Task: estimate the r2SCAN+rVV10 result for MgPaI6 (#12).
Answer: unit-cell volume (Z = 2) 648.5 Å³